We ran DFT-r2SCAN on BaNi2N4 (Cmmm) and found that its real part of the relative permittivity at 633 nm is 4.7 and its imaginary part of the relative permittivity at 633 nm is 9.0. We ran DFT-r2SCAN on Pd6Ga2Al (P42/mnm) and found that its real part of the relative permittivity at 633 nm is -7.3 and its imaginary part of the relative permittivity at 633 nm is 12. When Y2InGa3 (Fmmm) is calculated with DFT-r2SCAN, the real part of the relative permittivity at 633 nm is 5.0 and the imaginary part of the relative permittivity at 633 nm is 18. When La3Sb2As (Immm) is calculated with r²SCAN+rVV10, the real part of the relative permittivity at 633 nm is 8.5 and the imaginary part of the relative permittivity at 633 nm is 8.9. When InZr4Te8 (R-3m) is calculated with r²SCAN+rVV10, the real part of the relative permittivity at 633 nm is 2.0 and the imaginary part of the relative permittivity at 633 nm is 8.4. We ran DFT-r2SCAN on V₆CoPd (Pm3̄) and found that its real part of the relative permittivity at 633 nm is -20 and its imaginary part of the relative permittivity at 633 nm is 39. We ran DFT-r2SCAN on Fe₇CoN₂ (Fm3̄m) and found that its real part of the relative permittivity at 633 nm is 4.7 and its imaginary part of the relative permittivity at 633 nm is 17. We ran DFT-r2SCAN on ScIr6Ga5 (Immm) and found that its real part of the relative permittivity at 633 nm is 6.6 and its imaginary part of the relative permittivity at 633 nm is 18. When BaAl2Ge2 (Pnma) is calculated with DFT-r2SCAN, the real part of the relative permittivity at 633 nm is 29 and the imaginary part of the relative permittivity at 633 nm is 16. We ran r²SCAN+rVV10 on Y₄InSe₃ (Cmmm) and found that its real part of the relative permittivity at 633 nm is 0.71 and its imaginary part of the relative permittivity at 633 nm is 10. When Y₂PdAu (Amm2) is calculated with DFT-r2SCAN, the real part of the relative permittivity at 633 nm is -4.6 and the imaginary part of the relative permittivity at 633 nm is 11. When La₃BiNTe (P2₁/m) is calculated with r²SCAN+rVV10, the real part of the relative permittivity at 633 nm is 8.8 and the imaginary part of the relative permittivity at 633 nm is 5.8. We ran DFT-r2SCAN on HfZr₃N₄ (R3̄m) and found that its real part of the relative permittivity at 633 nm is -15 and its imaginary part of the relative permittivity at 633 nm is 1.5. We ran DFT-r2SCAN on CuTi₄S₈ (F4̄3m) and found that its real part of the relative permittivity at 633 nm is 4.7 and its imaginary part of the relative permittivity at 633 nm is 8.2. When Hf₂CoRh (P4/mmm) is calculated with DFT-r2SCAN, the real part of the relative permittivity at 633 nm is 4.5 and the imaginary part of the relative permittivity at 633 nm is 15. When Mg₂Ir₂Al₃ (C2/m) is calculated with DFT-r2SCAN, the real part of the relative permittivity at 633 nm is -3.2 and the imaginary part of the relative permittivity at 633 nm is 11.